DFT (r2SCAN) gives In6Sn2Sr (space group P4/mmm) a V_zz(Sr) of 3.66 ×10²¹ V/m², a Sr-site field-gradient asymmetry parameter of 0.00, an absolute value of the nuclear quadrupole coupling constant of strontium of 27.0 MHz, a highest ν_NQR(Sr) of 4.50 MHz, a V_zz(Sn) of 11.1 ×10²¹ V/m² and a Sn-site field-gradient asymmetry parameter of 0.00.
DFT (r2SCAN) predicts that Y4Ru2Ag (space group R-3m) has a V_zz(Ru) of 1.05 ×10²¹ V/m², a Ru-site field-gradient asymmetry parameter of 0.00, an absolute value of the nuclear quadrupole coupling constant of ruthenium of 11.7 MHz, a highest ν_NQR(Ru) of 3.51 MHz, a V_zz(Ag) of 1.02 ×10²¹ V/m² and an Ag-site field-gradient asymmetry parameter of 0.00.
DFT (r2SCAN) predicts that BaCu2S3SeSi (space group P1) has a V_zz(Se) of 22.0 ×10²¹ V/m² and a Se-site field-gradient asymmetry parameter of 0.63.
r²SCAN+rVV10 gives Ag2MgS4Sb (space group I-4) a V_zz(Mg) of -0.04 ×10²¹ V/m², a Mg-site field-gradient asymmetry parameter of 0.00, an absolute value of the nuclear quadrupole coupling constant of magnesium of 0.208 MHz, a highest ν_NQR(Mg) of 0.062 MHz, a V_zz(Sb) of -1.28 ×10²¹ V/m² and a Sb-site field-gradient asymmetry parameter of 0.00.